Calculated properties

Calculations on Ba2 O12 Ta3 W1 (R-3m, #166) with r²SCAN+U shifted to the HSE06 gap yield a refractive index at 589 nm (across c) of 2.26 and a refractive index at 589 nm (along c) of 2.32.